Calculated properties

[r2SCAN+rVV10] film of cubic Y3Al5O12(110) on cubic Cs2GeF6(110): closest atomic contact across the interface = 1.85 Å
[r2SCAN] Ti4Ru3Pt in Pmmm: real relative permittivity (n² − k²) at 633 nm = 14, ε2 at 633 nm = 26
[r2SCAN] metaarsenous acid in Pna2_1: r2SCAN-calculated gap in the absence of spin-orbit effects = 4.16 eV
[r2SCAN] V8N in P42/mnm, at 600 K: force from third-order IFCs as % of that from second-order IFCs at classical thermal displacements = 17, 4ph percentage of the scattering rate of heat-carrying modes = 12, off-diagonal contribution to lattice thermal conductivity in percent = 3
[r2SCAN] CuAsS2 in Pna2_1: electron effective mass for density of states calculations = 0.69 m_e, conduction band effective density of states Nc at 300 K = 1.4e+19 cm⁻³, energy of the next conduction band above the lowest one = 0.48 eV, effective mass of a hole (m*h) = 1.2 m_e, effective hole mass for density of states calculations = 1.8 m_e, effective density of states for holes at T = 300 K = 5.9e+19 cm⁻³
[r2SCAN+rVV10] film of tetragonal BaAl2Te4(100) on hexagonal WSe2(0001): ideal work of separation (W_sep) = 0.193 J/m², closest atomic contact across the interface = 3.68 Å, potential step due to the interface dipole = -0.0571 eV
[HSE06] PtRhWV in Pmmm, +3% shear deformation between [100] and [001]: min. optical phonon freq. at Γ (imag. as negative) = 110.9 cm-1
[r2SCAN] BaIn7 in P4/mmm: elastic stiffness constant C11 = 49.8 GPa, elastic stiffness constant C12 = 42.6 GPa, elastic stiffness constant C13 = 26.4 GPa, elastic stiffness constant C33 = 72.3 GPa, elastic stiffness constant C44 = 24.3 GPa, elastic stiffness constant C66 = 11.1 GPa
[r2SCAN] PtCu2Y2Ba3O10 in C2/m: directionally averaged linear thermal expansion coefficient αL at 1000 K = 12.1 10⁻⁶/K
[r2SCAN] BiYO3 in Pnma, neutral O vacancy defect, 4c site (0.45, 0.25, 0.65), under O-rich conditions: unrelaxed E_form = 5.00 eV, Δμ_tot = 0.0 μ_B
[r2SCAN] Ru2CsAs2 in I4/mmm: resistivity temperature coefficient α at 300 K = 0.36 % per K, specific electrical resistance at 77 K = 5.4 μΩ·cm, electrical resistivity ρ at 300 K of a 8 nm wire oriented along the most favourable of the three axes = 35 μΩ·cm, current-weighted MFP at 300 K = 6.7 nm, Drude relaxation time at 300 K = 16 fs, electronic thermal conductivity κe at 300 K estimated using the Wiedemann-Franz law = 23 W/(m K)
[r2SCAN] SnCrZnSe4 in Imma: saturation magnetisation μ_0M_s = 0.21 T, spin polarization ratio at the Fermi level = 36 %